At the r2SCAN level, TlAuZrTe3 [Cmc21] shows a conventional cell volume (Z = 4) of 727.4 Å³ and a volume per atom of 30.31 Å³.
According to r2SCAN, Th3As5S [#14] has a conventional cell volume (Z = 4) of 866.9 Å³.
According to PBEsol, ScGaAl2O6 [R3] has a conventional cell volume (hexagonal axes) of 284.3 Å³, a number of atoms in the cell of 30 and a volume per atom of 9.478 Å³.
At the r2SCAN level, Sc7W9C16 [R-3m] shows a conventional cell volume (hexagonal axes) of 1052 Å³ and a number of atoms in the cell of 96.
At the r2SCAN level, GaAu4Ag3 [#71] shows a conventional cell volume of 277.1 Å³, a number of atoms in the cell of 16 and a volume per atom of 17.32 Å³.
According to HSE06, TaCs2SBr5 [#107] has a conventional cell volume (18 atoms) of 661.1 Å³.
At the PBEsol level, Zn3CdO4 [#44] shows a conventional cell volume of 197.7 Å³ and a number of atoms in the cell of 16.
At the r2SCAN level, V8Si9As7 [#99] shows a conventional cell volume of 339.6 Å³ and a number of atoms in the cell of 24.